Simulation summary

Q: What does HSE06 give for Na2LiSbSe4 (I-4)?
A: The unit-cell volume is 448.6 Å³, the number of formula units Z is 2 and the volume per atom is 28.04 Å³.

Q: What does HSEsol give for Be₂TeSe (P-4m2, tetragonal)?
A: The cell volume V is 77.04 Å³ and the number of formula units Z is 1.

Task: estimate the PET-OMAD-S+D3(BJ) (machine-learned potential) result for TiGe3O8 (C2/m).
Answer: cell volume 228.6 Å³ and number of atoms in the cell 24

Q: What does PBEsol give for vacancy-ordered double perovskite Cs₂SnCl₆?
A: The unit cell volume (36 atoms) is 1108 Å³.

Task: estimate the PBEsol result for TaSi5C6 (P-4m2).
Answer: volume of the conventional unit cell 131.7 Å³ and number of formula units Z 1

Q: What does r²SCAN+rVV10 give for Bi₂FeMoO₇ (P4₁, tetragonal)?
A: The cell volume V is 575.1 Å³ and the number of atoms in the cell is 44.

Q: What does r²SCAN give for Nb₃TaMo₄ (P4/mmm, tetragonal)?
A: The unit cell volume is 133.4 Å³, the number of formula units Z is 1 and the volume per atom is 16.68 Å³.

Q: What does r²SCAN+U give for ZnCr₂F₁₂ (R-3, rhombohedral)?
A: The unit-cell volume (hexagonal axes) is 559.8 Å³, the number of formula units Z is 3 and the volume per atom is 12.44 Å³.